Within DFT (r2SCAN), CH3O2N in P-1, No. 2 (element: O) is found to have an average screening-induced shift of the oxygen 1s level of 3.29 eV.
rhombohedral Ba2BiTaO6 (element: O) was studied in DFT (r2SCAN), where its average screening-induced shift of the oxygen 1s level equals 1.17 eV.
Ra10V6O25 in P-6, No. 174 (element: O) was studied in DFT (r2SCAN), where its average screening-induced shift of the oxygen 1s level equals 1.42 eV.